Computed values

| Formula | Space group | Method | Lowest optical phonon at the zone centre (negative if imaginary) [cm⁻¹] |
|---|---|---|---|
| RbPBr6 | C2/m | PBEsol | 29.33 |